Simulation summary

Ca2CuHfSe5 (Cmc21) was studied in r2SCAN meta-GGA, where its resistivity–mean free path product along the worst axis equals 468 ×10⁻¹⁶ Ω m². Within HSE06 hybrid DFT, Al replacing Ge (Al$_\text{Ge}$) in orthorhombic germanium monoselenide is found to have a d$_{FC}$ (hole capture, initial charge state -1) of 0.35 eV, an average phonon energy ⟨ħω⟩ for hole trapping at a defect of charge -1 of 16 meV and a PL band width W(300 K) for hole capture by the -1 state of 0.32 eV.